When Pt2 Rh1 Sn4 in R3̄m is calculated with r2SCAN, the energy above the convex hull is 33 meV atom⁻¹, the E_coh is 4.75 eV per atom, the N(EF) is 0.34 per eV per atom, the γ_band is 5.60 mJ/(mol K²), the calculated density is 10.98 g/cm3 and the formation energy E_f calculated with spin–orbit coupling (SOC) is -0.468 eV per atom.

When Al2 Hf1 Sc1 in Cmmm is calculated with r2SCAN, the energy above the convex hull is 65 meV atom⁻¹, the E_coh is 4.80 eV per atom, the N(EF) is 0.60 per eV per atom, the γ_band is 5.64 mJ/(mol K²), the calculated density is 6.09 g/cm3 and the formation energy E_f calculated with spin–orbit coupling (SOC) is -0.411 eV per atom.

We ran r2SCAN on Fe5 Rh3 in Im3̄m and found that its energy above the convex hull is 0.0 meV atom⁻¹, its E_coh is 5.17 eV per atom, its N(EF) is 0.27 per eV per atom, its γ_band is 5.12 mJ/(mol K²) and its calculated density is 9.35 g/cm3.

When Co4 Mn1 Sn6 in Cm is calculated with r2SCAN, the energy above the convex hull is 124 meV atom⁻¹, the E_coh is 3.71 eV per atom, the N(EF) is 0.43 per eV per atom, the γ_band is 11.2 mJ/(mol K²), the calculated density is 8.31 g/cm3 and the formation energy E_f calculated with spin–orbit coupling (SOC) is 0.078 eV per atom.

We ran r2SCAN on D024 TiPt₃ and found that its energy above the convex hull is 0.0 meV atom⁻¹, its E_coh is 6.35 eV per atom, its N(EF) is 0.24 per eV per atom, its γ_band is 2.28 mJ/(mol K²), its calculated density is 17.44 g/cm3 and its formation energy E_f calculated with spin–orbit coupling (SOC) is -0.897 eV per atom.

We ran r2SCAN+U+rVV10 on Br2 Ca2 Cu2 O4 Yb1 in I4/mmm and found that its energy above the convex hull is 79 meV atom⁻¹, its N(EF) is 0.53 per eV per atom, its γ_band is 13.8 mJ/(mol K²), its calculated density is 5.81 g/cm3 and its formation energy E_f calculated with spin–orbit coupling (SOC) is -2.223 eV per atom.

We ran r2SCAN on Ba3AgTl2 in Cmmm and found that its energy above the convex hull is 13 meV atom⁻¹, its E_coh is 2.62 eV per atom, its N(EF) is 0.50 per eV per atom, its γ_band is 7.08 mJ/(mol K²), its calculated density is 6.97 g/cm3 and its formation energy E_f calculated with spin–orbit coupling (SOC) is -0.463 eV per atom.

When In3 Lu5 in P6₃/mcm is calculated with r2SCAN, the energy above the convex hull is 7 meV atom⁻¹, the E_coh is 4.05 eV per atom, the N(EF) is 1.02 per eV per atom, the γ_band is 19.20 mJ/(mol K²) and the calculated density is 9.43 g/cm3.

When CrAu3 in Pm-3m is calculated with r2SCAN, the energy above the convex hull is 31 meV atom⁻¹, the E_coh is 3.50 eV per atom, the N(EF) is 0.32 per eV per atom, the γ_band is 3.00 mJ/(mol K²), the calculated density is 15.61 g/cm3 and the formation energy E_f calculated with spin–orbit coupling (SOC) is -0.071 eV per atom.

When Mn5 P2 Si1 in Immm is calculated with r2SCAN, the energy above the convex hull is 104 meV atom⁻¹, the E_coh is 3.84 eV per atom, the N(EF) is 0.52 per eV per atom, the γ_band is 9.68 mJ/(mol K²) and the calculated density is 5.57 g/cm3.

We ran r2SCAN on ZrTa3Co2 in Fmm2 and found that its energy above the convex hull is 64 meV atom⁻¹, its E_coh is 6.64 eV per atom, its N(EF) is 0.87 per eV per atom, its γ_band is 12.24 mJ/(mol K²), its calculated density is 13.1 g/cm3 and its formation energy E_f calculated with spin–orbit coupling (SOC) is -0.143 eV per atom.

We ran r2SCAN on C2 Se1 Te1 Y4 in P6̄m2 and found that its energy above the convex hull is 10 meV atom⁻¹, its E_coh is 5.80 eV per atom, its N(EF) is 0.10 per eV per atom, its γ_band is 1.92 mJ/(mol K²), its calculated density is 5.69 g/cm3 and its formation energy E_f calculated with spin–orbit coupling (SOC) is -1.239 eV per atom.

When Hf2Pd3Au3 in R32 is calculated with r2SCAN, the energy above the convex hull is 50 meV atom⁻¹, the E_coh is 5.07 eV per atom, the N(EF) is 0.41 per eV per atom, the γ_band is 7.68 mJ/(mol K²), the calculated density is 15.29 g/cm3 and the formation energy E_f calculated with spin–orbit coupling (SOC) is -0.670 eV per atom.

We ran r2SCAN on In4 Y3 Zr1 in P4/mmm and found that its energy above the convex hull is 59 meV atom⁻¹, its E_coh is 3.97 eV per atom, its N(EF) is 0.45 per eV per atom, its γ_band is 8.48 mJ/(mol K²) and its calculated density is 6.68 g/cm3.

We ran r2SCAN on Au4 Mg2 Sn1 in C2/m and found that its energy above the convex hull is 75 meV atom⁻¹, its E_coh is 3.27 eV per atom, its N(EF) is 0.26 per eV per atom, its γ_band is 4.34 mJ/(mol K²), its calculated density is 12.26 g/cm3 and its formation energy E_f calculated with spin–orbit coupling (SOC) is -0.360 eV per atom.

When Ag3 Sn1 in Cmcm is calculated with r2SCAN, the energy above the convex hull is 18 meV atom⁻¹, the E_coh is 2.95 eV per atom, the N(EF) is 0.25 per eV per atom, the γ_band is 2.32 mJ/(mol K²), the calculated density is 9.75 g/cm3 and the formation energy E_f calculated with spin–orbit coupling (SOC) is 0.021 eV per atom. When Ag3 Sn1 (Pmmn) is measured, the density is 9.83 g/cm³ (aged filings) and the formation enthalpy is -16.8 kJ/mol, or -0.0435 eV/atom (298 K).

We ran r2SCAN on N2 O1 Zr6 in Pnnm and found that its energy above the convex hull is 35 meV atom⁻¹, its E_coh is 6.72 eV per atom, its N(EF) is 0.70 per eV per atom, its γ_band is 14.85 mJ/(mol K²) and its calculated density is 6.77 g/cm3.

When Ga1 Hf3 Pt12 in P4/mmm is calculated with r2SCAN, the energy above the convex hull is 0.0 meV atom⁻¹, the E_coh is 6.62 eV per atom, the N(EF) is 0.29 per eV per atom, the γ_band is 10.9 mJ/(mol K²), the calculated density is 19.35 g/cm3 and the formation energy E_f calculated with spin–orbit coupling (SOC) is -0.963 eV per atom.

We ran r2SCAN on Gd2RuAl3 in P63/mmc and found that its energy above the convex hull is 0.0 meV atom⁻¹, its E_coh is 4.81 eV per atom, its N(EF) is 0.53 per eV per atom, its γ_band is 7.50 mJ/(mol K²) and its calculated density is 7.06 g/cm3.

When Hf3 N8 Sc4 Ta1 in R3̄m is calculated with r2SCAN, the energy above the convex hull is 41 meV atom⁻¹, the E_coh is 7.10 eV per atom, the N(EF) is 0.25 per eV per atom, the γ_band is 9.3 mJ/(mol K²), the calculated density is 9.26 g/cm3 and the formation energy E_f calculated with spin–orbit coupling (SOC) is -2.006 eV per atom.

When Ba2 Pd9 Sr1 in R3̄m is calculated with r2SCAN, the energy above the convex hull is 13 meV atom⁻¹, the E_coh is 4.07 eV per atom, the N(EF) is 0.79 per eV per atom, the γ_band is 22.3 mJ/(mol K²) and the calculated density is 9.11 g/cm3.

When Mn1 Si2 Zr2 in P4/mbm is calculated with r2SCAN, the energy above the convex hull is 70 meV atom⁻¹, the E_coh is 5.57 eV per atom, the N(EF) is 0.55 per eV per atom, the γ_band is 6.45 mJ/(mol K²) and the calculated density is 5.71 g/cm3.

We ran r2SCAN on Mg3Ag4In in R-3m and found that its energy above the convex hull is 0.0 meV atom⁻¹, its E_coh is 2.56 eV per atom, its N(EF) is 0.24 per eV per atom, its γ_band is 4.48 mJ/(mol K²) and its calculated density is 6.99 g/cm3.

When Au1 Pd12 Sn3 in P4/mmm is calculated with r2SCAN, the energy above the convex hull is 21 meV atom⁻¹, the E_coh is 4.28 eV per atom, the N(EF) is 0.75 per eV per atom, the γ_band is 28.2 mJ/(mol K²), the calculated density is 11.94 g/cm3 and the formation energy E_f calculated with spin–orbit coupling (SOC) is -0.377 eV per atom.